Computed values

| formula | symmetry | system | theory | result |
|---|---|---|---|---|
| BaAsH | P21/m | - | DFT-PBEsol | minimum optical phonon frequency ω_min at the Γ point (imaginary modes negative) 48.02 1/cm |
| In3Al2P3As2 | Imm2 | fixed In3Ga2P3As2 cell | DFT-r2SCAN | minimum optical phonon frequency ω_min at the Γ point (imaginary modes negative) 53.62 1/cm |
| YWN3 | Pmc2_1 | - | DFT-r2SCAN | minimum optical phonon frequency ω_min at the Γ point (imaginary modes negative) 88.51 1/cm; average high-frequency dielectric constant 8.169; static refractive index n(0) averaged over directions 2.858 |
| CdBe4S2Se3 | Imm2 | uniaxially strained by +1.5% along [010] | DFT-PBEsol | minimum optical phonon frequency ω_min at the Γ point (imaginary modes negative) 49.43 1/cm; average high-frequency dielectric constant 6.237; static refractive index n(0) averaged over directions 2.498 |